Computed values

Calculations on Co2Ti3Al3 (No. 47) (on the lattice of Co2Cu3Al3) with PBEsol+DMFT yield a highest long-lived on-site d-electron moment in the paramagnetic (PM) phase of 0.134 μ_B, a largest instantaneous d-shell moment m_inst of 1.651 μ_B and a mass enhancement m*/m of 1.214.

With PBEsol+DMFT, we obtain for Fe2Co (No. 63) a highest long-lived on-site d-electron moment in the paramagnetic (PM) phase of 1.961 μ_B and a largest instantaneous d-shell moment m_inst of 2.434 μ_B.

With PBEsol+DMFT, we obtain for La3CoO (No. 221) a highest long-lived on-site d-electron moment in the paramagnetic (PM) phase of 1.876 μ_B and a largest instantaneous d-shell moment m_inst of 1.984 μ_B.

With PBEsol+DMFT, we obtain for Tl3VSe4 (No. 217) (+1.5% biaxial strain in the (111) plane) a highest long-lived on-site d-electron moment in the paramagnetic (PM) phase of 0.040 μ_B and a largest instantaneous d-shell moment m_inst of 1.767 μ_B.